Calculated properties

| Compound | Symmetry | Case | Theory | Remark | Energy relative to the Cmmm order [meV/atom] |
|---|---|---|---|---|---|
| sodium lead iodide (Na2PbI4) | Imma | Imma chemical order, 46% hetero-pairs | SCAN+rVV10 | doubtful: it includes the strain energy of another functional's geometry | 38.16 |
| Pb4SSeTe2 | P2/m | - | r2SCAN | - | -42.61 |